{"compound": "TaSiAs", "space_group": "P4/nmm", "method": "r2SCAN + SOC", "remark": "The undoped crystal's own electrons and holes change the coefficient by 10 μV/K or more up to 10²¹ per cm³ at 300 K, up to 10²¹ at 600 K and up to 10²¹ at 900 K, and the second set's often at heavier doping and lower temperature too. Those values hang on the overlap, and on giving electrons and holes the same relaxation time. r2SCAN can close a real gap. HSE06 gives these bands no gap", "σ/τ at zero doping and T = 300 K [×10¹⁸ per Ω m s]": 100, "σ/τ at zero doping and T = 600 K [×10¹⁸ per Ω m s]": 110, "σ/τ at zero doping and T = 900 K [×10¹⁸ per Ω m s]": 120}
{"compound": "SrZnHf2N4", "space_group": "Cmcm", "method": "r2SCAN + SOC", "remark": "The undoped crystal's own electrons and holes change the coefficient by 10 μV/K or more up to 10¹⁸ per cm³ at 900 K, and the second set's often at heavier doping and lower temperature too. Those values hang on the gap, and on giving electrons and holes the same relaxation time. r2SCAN usually makes a gap too narrow. HSE06 gives these bands a gap of 1.57 eV", "undoped conductivity σ along lattice vector a divided by scattering time τ at 600 K [×10¹⁸ per Ω m s]": 0.00065, "undoped conductivity σ along lattice vector a divided by scattering time τ at 900 K [×10¹⁸ per Ω m s]": 0.034, "σb/τ (undoped, 600 K) [×10¹⁸ per Ω m s]": 0.00021, "σb/τ (undoped, 900 K) [×10¹⁸ per Ω m s]": 0.011, "undoped conductivity σ along lattice vector c divided by scattering time τ at 600 K [×10¹⁸ per Ω m s]": 0.00022, "undoped conductivity σ along lattice vector c divided by scattering time τ at 900 K [×10¹⁸ per Ω m s]": 0.011}
{"compound": "orthorhombic antimony(III) selenide", "space_group": "Pnma", "method": "HSE06 + SOC", "σ/τ at zero doping and T = 900 K [×10¹⁸ per Ω m s]": 0.0046}
{"compound": "CrVO4-type thallic phosphate", "method": "r2SCAN + SOC", "σ/τ at zero doping and T = 900 K [×10¹⁸ per Ω m s]": 0.00098}
{"compound": "C16H8Cl2Cu2N4O2", "space_group": "P-1", "method": "HSE06 + SOC", "remark": "The electrons are so heavy that they may hop rather than move in bands, which the calculation assumes", "intrinsic σ/τ along the most conductive axis at 600 K [×10¹⁸ per Ω m s]": 0.0059, "intrinsic σ/τ along the most conductive axis at 900 K [×10¹⁸ per Ω m s]": 0.12, "second-largest principal value of intrinsic σ/τ at 600 K [×10¹⁸ per Ω m s]": 0.0013, "second-largest principal value of intrinsic σ/τ at 900 K [×10¹⁸ per Ω m s]": 0.016, "intrinsic conductivity per relaxation time σ/τ at 600 K along the least conductive axis [×10¹⁸ per Ω m s]": 0.00050, "intrinsic conductivity per relaxation time σ/τ at 900 K along the least conductive axis [×10¹⁸ per Ω m s]": 0.0064}
{"compound": "Hf2Ni2AlSb", "space_group": "I-42d", "method": "r2SCAN + SOC", "remark": "The undoped crystal's own electrons and holes change the coefficient by 10 μV/K or more up to 10¹⁹ per cm³ at 600 K and up to 10²⁰ at 900 K, and the second set's often at heavier doping and lower temperature too. Those values, of which some even have their sign reversed, hang on the gap, and on giving electrons and holes the same relaxation time. HSE06 gives these bands a gap of 0.59 eV", "σ/τ at zero doping and T = 300 K [×10¹⁸ per Ω m s]": 3.7e-05, "σ/τ at zero doping and T = 600 K [×10¹⁸ per Ω m s]": 0.044, "σ/τ at zero doping and T = 900 K [×10¹⁸ per Ω m s]": 0.59}
{"compound": "AgInTeSe", "space_group": "Cc", "method": "HSE06 + SOC", "intrinsic σ/τ along the most conductive axis at 600 K [×10¹⁸ per Ω m s]": 0.0011, "intrinsic σ/τ along the most conductive axis at 900 K [×10¹⁸ per Ω m s]": 0.030, "second-largest principal value of intrinsic σ/τ at 600 K [×10¹⁸ per Ω m s]": 0.00096, "second-largest principal value of intrinsic σ/τ at 900 K [×10¹⁸ per Ω m s]": 0.026, "intrinsic conductivity per relaxation time σ/τ at 600 K along the least conductive axis [×10¹⁸ per Ω m s]": 0.00092, "intrinsic conductivity per relaxation time σ/τ at 900 K along the least conductive axis [×10¹⁸ per Ω m s]": 0.025}
{"compound": "half-Heusler TiIrAs", "method": "r2SCAN + SOC", "remark": "The undoped crystal's own electrons and holes change the coefficient by 10 μV/K or more up to 10¹⁸ per cm³ at 900 K, and the second set's often at heavier doping and lower temperature too. Those values hang on the gap, and on giving electrons and holes the same relaxation time. r2SCAN usually makes a gap too narrow. HSE06 gives these bands a gap of 1.42 eV", "σ/τ at zero doping and T = 600 K [×10¹⁸ per Ω m s]": 0.00054, "σ/τ at zero doping and T = 900 K [×10¹⁸ per Ω m s]": 0.030}